Computed values

crystal & space group & functional & result & expt. \\
\hline
tetragonal Ba$_{3}$Ti$_{2}$O$_{6}$ & I4/mmm & r2SCAN+DMFT at 600 K, paramagnetic & m*/m$_{DFT}$ from DMFT 1.32; instantaneous local moment (DFT+DMFT) 1.257 μ_B; paramagnetic DMFT band gap 0.0 eV & - \\
triclinic CuV$_{8}$O$_{20}$ & P$\bar{1}$ & PBEsol+DMFT at 600 K, paramagnetic & m*/m$_{DFT}$ from DMFT 1.36; DMFT-calculated electronic heat capacity coefficient per f.u. 46.3 mJ/(mol K²); largest DMFT instantaneous on-site magnetic moment (z component) 1.52 μ_B; largest long-lived local moment along one axis in paramagnetic DMFT 0.36 μ_B; paramagnetic DMFT band gap 0.0 eV & - \\
cubic TiW$_{3}$N$_{4}$ & Pm$\bar{3}$m & PBEsol+DMFT at 600 K, paramagnetic & m*/m$_{DFT}$ from DMFT 1.02; DMFT-calculated electronic heat capacity coefficient per f.u. 12.0 mJ/(mol K²); instantaneous local moment (DFT+DMFT) 1.446 μ_B; local magnetic moment at long times in dynamical mean-field theory 0.04 μ_B; paramagnetic DMFT band gap 0.0 eV & - \\
palladinite (palladium oxide) & - & PBEsol+DMFT at 600 K, paramagnetic & m*/m$_{DFT}$ from DMFT 1.18; DMFT-calculated electronic heat capacity coefficient per f.u. 1.3 mJ/(mol K²); instantaneous local moment (DFT+DMFT) 0.869 μ_B; local magnetic moment at long times in dynamical mean-field theory 0.06 μ_B; paramagnetic DMFT band gap 0.0 eV & band gap = 1.0 eV \\